Formula, Space group, Method, Average Bader charge of Li [e], Average Bader charge of Ag [e], Average Bader charge of Cl [e]
Li5AgCl6, #12, DFT (r2SCAN), 0.92, 0.61, -0.87